DFT results

hexagonal C1 Nb2 Si1 in P63/mmc by DFT (PBEsol) (remark: without LO-TO splitting) -> highest zone-center phonon frequency 620 cm⁻¹
monoclinic Cd1 Cu2 Ge1 Se3 Te1 in Cm by hybrid DFT (HSE06) -> calculated least direct gap 0.79 eV, calculated band gap with spin-orbit coupling 0.67 eV
lunar caustic phase II by HSE06+D3 -> highest vibration at Γ, without the longitudinal shift, in HSE06 1513 cm⁻¹, share of the strongest infrared line in the strength of all, in HSE06 35 %, strength of the strongest infrared line in HSE06 795 km/mol per formula unit, strength per volume of all the infrared lines in HSE06 35.00 km/mol per Å³, frequency of the strongest infrared line in HSE06 1422 cm⁻¹
NiPSe3 in C2/m by r²SCAN+rVV10 -> mean electron effective mass 1.80 electron masses